Simulation summary

tetragonal RuMo3V4 (P4/mmm)
functional: SevenNet-0 (machine-learned potential)
volume of the conventional unit cell (8 atoms): 113.9 Å³
volume per atom: 14.23 Å³

HfZrO4 (I41/a)
functional: PET-MAD-S 1.6 (machine-learned potential)
cell volume V (24 atoms): 269.0 Å³
volume per atom: 11.21 Å³